Simulation summary

compound & symmetry & theory & remark & result \\
\hline
triclinic Ba1 F12 V2 & #1 & rVV10 & - & cell volume 217.0 Å³; number of formula units Z 1; volume per atom 14.47 Å³ \\
monoclinic Ca1 Ge4 Sr3 & #8 & DFT-PBEsol & - & cell volume 431.6 Å³; number of formula units Z 2; volume per atom 26.98 Å³ \\
orthorhombic As1 Ga1 In1 P1 & #24 & DFT-r2SCAN & - & cell volume V 385.6 Å³; number of formula units Z 4 \\
tetragonal Ga1 La1 Rh1 & #129 & r2SCAN+D3(BJ)+SOC & - & volume of the unit cell (6 atoms) 132.0 Å³ \\
orthorhombic Au1 Ca2 N1 & #63 & r2SCAN+rVV10 & - & volume of the conventional unit cell (16 atoms) 309.1 Å³ \\
Cu5In3 & Pmm2 & DFT-r2SCAN & - & volume of the unit cell (Z = 1) 124.6 Å³ \\
trigonal C3 Si2 Ta1 & #156 & PET-OMat-S (machine-learned potential) & - & conventional cell volume (Z = 1) 70.48 Å³ \\
orthorhombic At1 Br5 Zr2 & #38 & r2SCAN+rVV10 & - & unit cell volume 526.6 Å³; number of formula units Z 2 \\
ScAlN2 & R3m & DFT (LDA) & - & unit cell volume (hexagonal axes, 12 atoms) 145.0 Å³ \\
tetragonal Au4 Co1 Ru4 & #139 & PET-OMat-S (machine-learned potential) & - & conventional cell volume 277.4 Å³; number of atoms in the cell 18; volume per atom 15.41 Å³ \\
rhombohedral S2 Sc1 Tl1 & #166 & r2SCAN+rVV10 & - & unit cell volume (hexagonal axes, 12 atoms) 274.4 Å³ \\
LaGdNi4Ga2 & P-6m2 & DFT-PBEsol & - & unit cell volume (8 atoms) 135.2 Å³ \\
trigonal Al1 As6 Ga5 & #157 & DFT (LDA) & - & cell volume V 266.6 Å³; number of atoms in the cell 12; volume per atom 22.22 Å³ \\
trigonal Li1 Na1 S4 V2 & #164 & DFT-r2SCAN & - & conventional cell volume (8 atoms) 123.1 Å³ \\
defect chalcopyrite HgAl$_2$Te$_4$ & - & MACE-MPA-0 (machine-learned potential) & - & volume of the conventional unit cell (Z = 2) 477.7 Å³ \\
tetragonal Mg4 O5 Zn1 & #87 & DFT-PBEsol & - & volume of the unit cell 188.5 Å³; number of atoms in the cell 20 \\
tetragonal Al1 Pd2 Zn1 & #123 & DFT-r2SCAN & - & cell volume V 56.24 Å³; number of atoms in the cell 4 \\
orthorhombic Cr1 Ge2 Sc1 & #55 & DFT-r2SCAN & - & volume of the conventional unit cell (Z = 12) 802.1 Å³ \\
Mg3Zn6Ga5 & Pmmn & DFT-r2SCAN & - & volume of the unit cell 474.6 Å³; number of formula units Z 2 \\
orthorhombic Ca1 Ni1 & #62 & DFT-r2SCAN & - & unit cell volume (Z = 4) 174.9 Å³ \\
orthorhombic Cl1 O1 V1 & #59 & optB86b-vdW & - & cell volume V 96.48 Å³; number of formula units Z 2 \\
TiVC2 & P4/mmm & GFN1-xTB (tight binding) & - & conventional cell volume 36.03 Å³; number of atoms in the cell 4 \\
tetragonal Al1 Ir1 Ta1 & #107 & DFT-HSE06 & - & unit cell volume (Z = 2) 90.76 Å³ \\
tetragonal Ba2 Ca1 Sb2 Sc1 & #115 & HSE12s & - & conventional cell volume 211.3 Å³; number of formula units Z 1 \\
tetragonal Mn2 P2 U1 & #139 & DFT-r2SCAN & - & cell volume (Z = 2) 159.0 Å³; volume per atom 15.90 Å³ \\
hexagonal F6 Rb1 Sb1 & #186 & DFT-PBE & - & unit cell volume 533.8 Å³; number of atoms in the cell 16 \\
monoclinic Cu1 O14 P4 Sc2 & #14 & DFT-r2SCAN & - & unit cell volume (Z = 2) 581.3 Å³ \\
orthorhombic N1 Nb1 Se1 & #59 & DFT-r2SCAN & - & unit cell volume (6 atoms) 116.1 Å³ \\
InAlPAs & Cm & DFT-r2SCAN & - & cell volume V 386.8 Å³; number of formula units Z 4 \\
rhombohedral Pb4 S4 Se1 Sn1 & #160 & r2SCAN+rVV10 & - & unit cell volume (hexagonal axes, Z = 3) 790.0 Å³ \\
orthorhombic Hf1 O3 Te1 Zr1 & #25 & PET-OMat-S+D3(BJ) (machine-learned potential) & doubtful: it relaxed to a cell whose proportions differ from the given one's by over 8% & unit cell volume (6 atoms) 104.0 Å³; volume per atom 17.34 Å³ \\
orthorhombic Ba4 Ca1 O15 Zr5 & #65 & PET-OMat-S (machine-learned potential) & - & conventional cell volume 748.9 Å³; number of atoms in the cell 50 \\